crystal & system & method & remark & calculated largest eigenvalue gap in the neighborhood of the Fermi level [eV] \\
\hline
wolframite-type MnMoO4 & vanadium atom occupying a Mo lattice site, substituted fraction x = 1/4 & PBEsol+U & doubtful & 0.483 \\